Calculated properties

We ran LAK on Co1 V1 in #221 and found that its unit cell volume is 25.53 Å³ and its number of atoms in the cell is 2. When Ge2 Nb1 Sc2 Ta1 in #115 is calculated with PET-MAD-S 1.6 (machine-learned potential), the unit cell volume (6 atoms) is 114.7 Å³. We ran TM on Ca1 Cu2 Pt3 in #191 and found that its unit cell volume is 100.1 Å³ and its number of formula units Z is 1. When S3 Se1 Sn1 Zn2 in #8 is calculated with DFT (PBEsol), the unit-cell volume is 316.4 Å³, the number of formula units Z is 2 and the volume per atom is 22.60 Å³. When MnS (manganese(II) sulfide) in #119 is calculated with HSE06 hybrid DFT, the unit-cell volume is 88.70 Å³, the number of formula units Z is 2 and the volume per atom is 22.18 Å³. When Mo1 N2 Ni1 in #38 is calculated with r2SCAN meta-GGA, the conventional cell volume is 76.32 Å³, the number of formula units Z is 2 and the volume per atom is 9.540 Å³. When Ti6Ru5Rh in Immm is calculated with r2SCAN meta-GGA, the cell volume V is 346.3 Å³ and the number of atoms in the cell is 24. We ran r2SCAN meta-GGA on Cu2O(SeO4) in P-1 and found that its cell volume (16 atoms) is 201.8 Å³.